[SCAN] orthorhombic ThMn2SiC (Cmcm, No. 63): volume of the unit cell = 309.6 Å³, number of formula units Z = 4
[DFT (r2SCAN)] trigonal barium vanadium oxide BaVO3 (P-3m1, No. 164): volume of the unit cell (Z = 5) = 320.2 Å³
[HSE06+D3] indium arsenide InAs: volume of the unit cell (8 atoms) = 218.6 Å³
[hybrid DFT (HSE06)] hexagonal Na2Mg6(CO3)7 (P-62c, No. 190): volume of the unit cell = 694.1 Å³, number of formula units Z = 2, volume per atom = 9.640 Å³